Calculated properties

* K6TlBr8 (P-31m): HSE highest Tl on-site moment magnitude within atom-centered spheres 0.27 μB